Calculated properties

When YP (yttrium monophosphide) in Cmcm is calculated with rMS-RPBEl, the volume of the unit cell (Z = 4) is 180.8 Å³. We ran r²SCAN on TiNbRu3Al3 in Pmm2 and found that its volume of the unit cell (8 atoms) is 118.3 Å³. We ran r²SCAN on CuHfTi4 in P4/mmm and found that its volume of the conventional unit cell is 102.5 Å³ and its number of formula units Z is 1. We ran r²SCAN on La2NbO5 in P42/m and found that its unit-cell volume (32 atoms) is 500.5 Å³. We ran r²SCAN on Mg3MoN4 in P2/c and found that its cell volume V is 162.9 Å³ and its number of atoms in the cell is 16. When InTe in C2/m is calculated with PBE+D3(BJ), the volume of the conventional unit cell is 243.6 Å³, the number of atoms in the cell is 8 and the volume per atom is 30.45 Å³. When CsGa11Sb12 in C2 is calculated with r2SCAN+rVV10, the volume of the conventional unit cell (96 atoms) is 2866 Å³. When Rb2MnF6 in Fm-3m is calculated with r²SCAN, the cell volume is 606.2 Å³ and the number of atoms in the cell is 36.